Q: What does scattering in proportion to the density of states in r²SCAN with spin-orbit coupling give for rhombohedral Ga1 Ge1 Te1 (space group R-3m) (temperature: 600, doping: 20)?
A: The thermopower at 600 K for electron doping of 10²⁰ cm⁻³ in the DOS scattering model is -17 μV/K and the Seebeck coefficient α at 600 K for 10²⁰ cm⁻³ hole doping with relaxation time τ ∝ 1/DOS is 46 μV/K.

Task: estimate the scattering in proportion to the density of states in r²SCAN with spin-orbit coupling result for orthorhombic Cu2 Se4 Sn1 Zn1 (space group Pmm2) (temperature: 600, doping: 20).
Answer: thermopower at 600 K for electron doping of 10²⁰ cm⁻³ in the DOS scattering model -36 μV/K and Seebeck coefficient α at 600 K for 10²⁰ cm⁻³ hole doping with relaxation time τ ∝ 1/DOS -70 μV/K